Simulation summary

r²SCAN+rVV10 run on SnTaTe2 (P-6m2, no. 187) finished: principal EFG component Vzz at the Te site = 4.07 ×10²¹ V/m², EFG asymmetry parameter η at the Te site = 0.00
r²SCAN with HSE06's shift run on amorphous Ge43Sn13Te39Se5 (remark: a learned potential made the glass) finished: index of refraction at 1550 nm = 4.792